{"formula": "K3V3O8", "sg": "P-3m1", "xc": "PBE+U", "volume of the unit cell (14 atoms) [Å³]": 216.9, "volume per atom [Å³]": 15.49}
{"formula": "Cs2RhCl4F2", "sg": "C2/m, monoclinic", "xc": "r2SCAN+rVV10", "unit cell volume [Å³]": 480.8, "number of atoms in the cell": 18, "volume per atom [Å³]": 26.71}